First-principles data

Q: What does ωB97X give for KCoSe2 (R3m)?
A: The mean atomic volume is 21.3 Å³ per atom.

Q: What does r²SCAN+rVV10 give for CsAg2BiCl6 (R3, #146)?
A: The mean atomic volume is 28.3 Å³ per atom.

Task: estimate the SOGGA result for BaMgAu2 (R-3m, #166).
Answer: mean atomic volume 25.7 Å³ per atom

Task: estimate the r²SCAN+U result for CsNiPdF6 (C2, #5).
Answer: mean atomic volume 18.3 Å³ per atom